Computed values

According to SevenNet-l3i5 (machine-learned potential), CaPdF6 [Fm-3m, no. 225] has a unit cell volume of 585.0 Å³, a number of formula units Z of 4 and a volume per atom of 18.28 Å³.
According to optPBE-vdW, Au2InBi [Pmmm, no. 47] has a unit cell volume (Z = 1) of 102.8 Å³.
At the DFT-r2SCAN level, CaCu2Ge2 [P4/nmm, no. 129] shows a unit cell volume of 172.5 Å³, a number of formula units Z of 2 and a volume per atom of 17.25 Å³.
According to DFT-r2SCAN, RbLiCdTe2 [I-4m2, no. 119] has a unit cell volume of 327.6 Å³ and a number of formula units Z of 2.
At the DFT-r2SCAN level, NiPt3S4 [P42/m, no. 84] shows a unit cell volume (Z = 2) of 265.0 Å³ and a volume per atom of 16.56 Å³.
At the DFT-r2SCAN level, VPdSi [P63/mmc, no. 194] shows a unit cell volume of 84.88 Å³ and a number of atoms in the cell of 6.
At the r2SCAN+rVV10 level, rock-salt InN shows a unit cell volume of 100.3 Å³ and a number of atoms in the cell of 8.
According to DFT-r2SCAN, TiVS2 [P-6m2, no. 187] has a unit cell volume (4 atoms) of 58.92 Å³.
According to DFT-PBEsol, LaScC [Pmmn, no. 59] has a unit cell volume of 133.2 Å³ and a number of formula units Z of 2.
According to DFT-PBE, AgCuAu2 [P4/mmm, no. 123] has a unit cell volume of 65.63 Å³ and a number of atoms in the cell of 4.
At the DFT-PBE level, Rb2Cd8As5P [Pm, no. 6] shows a unit cell volume (16 atoms) of 445.9 Å³.
At the DFT-PBEsol level, YbScBi4O8I2 [I4/mmm, no. 139] shows a unit cell volume (Z = 2) of 557.1 Å³ and a volume per atom of 17.41 Å³.
At the DFT-PBEsol level, MgTa2C [R3m, no. 160] shows a unit cell volume (hexagonal axes) of 185.3 Å³ and a number of formula units Z of 3.
At the DFT-r2SCAN level, Zr6ZnIn5 [Cmmm, no. 65] shows a unit cell volume of 512.6 Å³ and a number of atoms in the cell of 24.
According to DFT-r2SCAN, Cu2Ga3 [P4/mmm, no. 123] has a unit cell volume of 72.00 Å³ and a number of formula units Z of 1.
According to DFT-r2SCAN, ordered PtIn0.5Al0.5 [P63/mmc, no. 194] has a unit cell volume of 137.3 Å³, a number of atoms in the cell of 8 and a volume per atom of 17.16 Å³.
According to r2SCAN+rVV10, RbNa2GaI4 [P2/m, no. 10] has a unit cell volume (Z = 1) of 297.4 Å³.
At the DFT-r2SCAN level, AgMn4Se8 [F-43m] shows a unit cell volume (Z = 4) of 1165 Å³.
According to r2SCAN+rVV10, Rb2Na2BaSb2 [R-3m, no. 166] has a unit cell volume (hexagonal axes, 21 atoms) of 776.8 Å³.
According to DFT-PBEsol, TaFeGa5 [P4/mmm, no. 123] has a unit cell volume of 105.2 Å³ and a number of formula units Z of 1.
According to PET-OMat-S (machine-learned potential), Cd6SeTe5 [P-4m2, no. 115] has a unit cell volume of 422.7 Å³ and a number of formula units Z of 1.
According to r2SCAN+rVV10, SrInPuBr6 [P-31c, no. 163] has a unit cell volume of 678.8 Å³ and a number of atoms in the cell of 18.
At the DFT (LDA) level, PbHgSTe [Cm, no. 8] shows a unit cell volume (Z = 4) of 430.1 Å³ and a volume per atom of 26.88 Å³.
According to MACE-MPA-0 (machine-learned potential), normal spinel Mg2SnO4 has a unit cell volume (56 atoms) of 650.8 Å³.